Formula  Symmetry  Functional  non-SOC r2SCAN band gap [eV]
orthorhombic Y2W3O12  Pbcn  r²SCAN  5.09
C4HF3N2O  P2_1/c, #14  r²SCAN  3.27
MgBr2·4H2O  P2_1/c, #14  r²SCAN  5.21
Co2Sn3Se3  R-3, #148  r²SCAN  0.65